Computed values

Task: estimate the r²SCAN result for Ca2CuAu4Si3 (P-4m2, no. 115).
Answer: distance to the convex hull 41 meV per atom, atomization energy per atom 4.06 eV atom⁻¹, D(E_F) 0.30 per eV per atom, unrenormalized Sommerfeld coefficient γ_0 7.0 mJ/(mol K²), ρ 8.94 g cm⁻³ and formation energy per atom including spin-orbit coupling -0.509 eV atom⁻¹

Task: estimate the r²SCAN result for Zr6RuPd (I4/mmm, no. 139).
Answer: distance to the convex hull 45 meV per atom, atomization energy per atom 5.89 eV atom⁻¹, D(E_F) 1.00 per eV per atom, unrenormalized Sommerfeld coefficient γ_0 18.96 mJ/(mol K²) and ρ 7.66 g cm⁻³